Calculated properties

Crystal & Symmetry & Theory & Remark & Result \\
\hline
AlMg2Y & P4/mmm & r²SCAN & - & wavelength of the reflectance dip 400 nm; minimum reflectance of the dip 47 % \\
Y3O4Cl & Cmcm & r2SCAN shifted to the HSE06 gap & - & real part of the refractive index for E ∥ a at 589 nm 1.89; index of refraction for b-polarized light (589 nm) 1.88; index of refraction for c-polarized light (589 nm) 1.90 \\
Ru3Tl on an amorphous ZrO2 substrate & - & r²SCAN & a learned potential made the glass & work function of the separated electrode 4.16 eV; rigid work of separation 0.620 J m-2 \\
SnZr2Y & Cmcm & r²SCAN & metallic, and in good metals electrons carry most of the heat & bulk-to-shear modulus ratio 1.67; speed of longitudinal sound waves 4.75 km/s; transverse speed of sound 2.74 km/s; mean sound velocity vm 3.04 km/s; Debye characteristic temperature 307 K; theoretical minimum κL 0.65 W/m·K \\